Calculated properties

chalcopyrite CdSnAs2 [I-42d], +0.8% biaxial strain in the (110) plane by DFT (LDA) -> energy relative to the unstrained cell 1.185 meV/atom, mean in-plane stress, positive in tension 0.863 GPa
Co5 Ir1 [No. 123], biaxially strained by -1.5% in the (001) plane, cell otherwise fixed by MACE-MPA-0 (machine-learned potential) -> energy relative to the unstrained cell 8.469 meV/atom, mean in-plane stress, positive in tension -8.115 GPa
Ga2 Te3 [No. 109], biaxially strained by +1.5% in the (001) plane, cell otherwise fixed by DFT (LDA) -> energy relative to the unstrained cell 2.897 meV/atom, mean in-plane stress, positive in tension 0.947 GPa
Ge1 Mg1 N2 [No. 166], uniaxial strain ε = +1% along [11̄00] by DFT (LDA) -> energy relative to the unstrained cell 1.150 meV/atom, uniaxial stress, positive in tension 4.061 GPa
ordered Sr₀.₅Ca₀.₅S [No. 123], biaxially strained by +3% in the (001) plane, cell otherwise fixed by WC -> energy relative to the unstrained cell 17.68 meV/atom, mean in-plane stress, positive in tension 3.716 GPa
ordered Sc₀.₂₅Al₀.₇₅N [No. 38], (010)-plane biaxial strain: +2% by DFT-r2SCAN -> energy relative to the unstrained cell 10.12 meV/atom, mean in-plane stress, positive in tension 7.236 GPa
Au1 Cl3 Cs1 K3 [No. 221], (111)-plane biaxial strain: -3% by DFT (LDA) -> energy relative to the unstrained cell 4.014 meV/atom, mean in-plane stress, positive in tension -0.631 GPa
O1 Pb1 [No. 62], biaxially strained by -3% in the (100) plane, cell otherwise fixed by r²SCAN+rVV10 -> energy relative to the unstrained cell 9.979 meV/atom